Calculated properties

## SnGeSi₂As₄ (space group C2/m)
r2SCAN+rVV10 results
total spin moment: 0.00 μB per formula unit

## copper selenide CuSe (space group P6₃mc)
r²SCAN results
total spin moment: 0.00 μB per formula unit

## Ni₃Pd intermetallic (space group P4/mmm)
r²SCAN results
net moment m per formula unit: 2.6 μ_B

## silver mercury gallium selenide AgHg₂GaSe₄ (space group I4̄2m)
HSE06 results
total magnetic moment: 0.00 μB per formula unit

## Tl₄HgSeS₂ (space group Cc)
r2SCAN+rVV10 results
total magnetic moment per formula unit: 0.00 μB

## LiTl₂CuSiTe₄ (space group C222)
r2SCAN+rVV10 results
magnetic moment: 0.00 μB/formula unit

## NiMn2TiO6 (space group R-3)
r2SCAN+U results
net moment m per formula unit: 6.0 μ_B

## CuPtSe2 (space group Pmmm)
r2SCAN+rVV10 results
magnetic moment: 0.00 μB/formula unit

## Mn2Ta2O9 (space group C2/m)
r2SCAN+U results
remark: the magnetic order is undecided
magnetic moment: 6.00 μB per formula unit

## Ca₂MgO₂Br₂ (space group P3m1)
r2SCAN+rVV10 results
magnetic moment per formula unit: 0.00 μB

## ZnC₈N₆ (space group Pmna)
r2SCAN+rVV10 results
total spin moment per formula unit: 0.00 μB

## barium silver uranium sulfide Ba₃AgUS₆ (space group R3̄c)
r2SCAN+rVV10 results
magnetic moment per formula unit: 0.00 μB